DFT results

With DD-PBE0, we obtain for NaAlSe2 (I-42d, No. 122) a computed band gap of 4.2 eV.

With HSE06 hybrid DFT, we obtain for Cs3La3US8 (R-3m) a computed band gap of 2.5 eV.

Calculations on Ag2MnSnBr6 (R-3) with HSE06 hybrid DFT yield a computed band gap of 3.4 eV.

With optPBE-vdW, we obtain for HgZnSSe (P3m1) (+3% biaxial strain in the (0001) plane) a computed band gap of 0.0 eV.